Within r²SCAN, Zr10Bi3Sb3 (P-62m) is found to have a hull distance of 43 meV/atom, an energy of cohesion of 5.04 eV/atom, an electronic DOS g(EF) of 0.79 per eV per atom, a γ_band of 29.9 mJ/(mol K²), a density ρ of 8.51 g/cm^3 and a formation energy with SOC of -0.561 eV/atom.